Simulation summary

r²SCAN gives ZnNi3Si2 in P6/mmm, hexagonal a Ni 3d contribution to N(EF) in states per eV per Ni atom of 0.61, a Zn 3d contribution to N(EF) in states per eV per Zn atom of 0.003 and a Si 3p contribution to N(EF) in states per eV per Si atom of 0.35.